Calculated properties

Gd1 Rb1 S4 Si1 [Pnma] by r2SCAN+rVV10 -> unit cell volume 707.6 Å³, number of formula units Z 4
In1 P1 S4 [I-4] by r2SCAN+rVV10 -> unit cell volume (Z = 2) 288.5 Å³, volume per atom 24.04 Å³
In1 Ti5 [Cmmm] by MACE-MPA-0 (machine-learned potential) -> unit cell volume 215.3 Å³, number of formula units Z 2
rock-salt AlAs [Fm-3m] by GGA-PBE -> unit cell volume 150.1 Å³, number of formula units Z 4, volume per atom 18.76 Å³
Al2 La8 S3 Sb2 Se1 [C2/m] by r²SCAN -> unit cell volume 968.3 Å³, number of formula units Z 2, volume per atom 30.26 Å³
C2 N3 Nb6 O1 [Cm] by MACE-MPA-0 (machine-learned potential) (remark: doubtful: it relaxed to a cell whose proportions differ from the given one's by over 8%) -> unit cell volume 282.9 Å³, number of formula units Z 2, volume per atom 11.79 Å³
ordered V2Al0.5Ga0.5 [Cmmm] by LDA -> unit cell volume 159.7 Å³, number of atoms in the cell 12
N2 Sc3 Sn2 Ti1 [P3m1] by r2SCAN+SOC -> unit cell volume (8 atoms) 129.8 Å³
Ag1 Br6 Cr1 Rb1 [P312] by r2SCAN+U+rVV10 -> unit cell volume (9 atoms) 298.1 Å³
Mg2 O8 Si1 Sn2 [C2/m] by MACE-MPA-0 (machine-learned potential) -> unit cell volume 305.9 Å³, number of formula units Z 2, volume per atom 11.77 Å³
Sr3Pb2O7 [I4/mmm] by MACE-MPA-0 (machine-learned potential) -> unit cell volume 391.0 Å³, number of atoms in the cell 24
Br5 Cl1 I2 Pt2 [Cm] by rVV10 -> unit cell volume 563.7 Å³, number of formula units Z 2
In2 Pd1 [I4/mcm] by HSE06 -> unit cell volume 247.7 Å³, number of formula units Z 4
Al3 As5 In5 Sb3 [R3m] by r²SCAN -> unit cell volume (hexagonal axes) 1377 Å³, number of formula units Z 3
Ca2 Zn3 [P-3m1] by r²SCAN -> unit cell volume 129.4 Å³, number of atoms in the cell 5
FeB2 [Pmmn] by optPBE-vdW -> unit cell volume 46.66 Å³, number of formula units Z 2
Cr1 Cs1 Te2 [R3m] by GGA-PBEsol -> unit cell volume (hexagonal axes, Z = 3) 373.0 Å³
As4 Mg1 Si1 Sn1 Zn1 [I-4] by r2SCAN+rVV10 -> unit cell volume (16 atoms) 386.6 Å³, volume per atom 24.16 Å³
Co1 Fe2 Ni3 [C2] by GGA-PBE -> unit cell volume 134.1 Å³, number of atoms in the cell 12
TiNbSb [I4/mmm] by r²SCAN -> unit cell volume 234.2 Å³, number of atoms in the cell 12
Hg1 S3 Te1 Zn3 [R3m] by r²SCAN -> unit cell volume (hexagonal axes) 553.0 Å³, number of atoms in the cell 24
tetragonal BaO2 [I4/mmm] by r2SCAN+rVV10 -> unit cell volume (6 atoms) 97.92 Å³
BaC [C2/m] by r²SCAN -> unit cell volume (8 atoms) 277.6 Å³
Mg1 O4 Zn3 [P3m1] by LDA -> unit cell volume 92.15 Å³, number of formula units Z 1, volume per atom 11.52 Å³